{"formula": "Mg2InNbO6", "sg": "R3", "xc": "r2SCAN meta-GGA", "remark": "signs depend on the cell's orientation", "second-harmonic coefficient (d33) [pm/V]": -6.14, "second-harmonic coefficient (d22) [pm/V]": 1.38, "second-harmonic coefficient (d31) [pm/V]": -1.33, "second-harmonic coefficient (d11) [pm/V]": 0.90}
{"formula": "GaMgAgSe3", "sg": "Cm", "xc": "r2SCAN meta-GGA", "remark": "signs depend on the cell's orientation", "second-harmonic coefficient (d11) [pm/V]": -31.4, "second-harmonic coefficient (d33) [pm/V]": 24.3, "second-harmonic coefficient (d13) [pm/V]": 20.8, "second-harmonic coefficient (d31) [pm/V]": 13.9, "second-harmonic coefficient (d12) [pm/V]": -9.76, "second-harmonic coefficient (d32) [pm/V]": 5.49}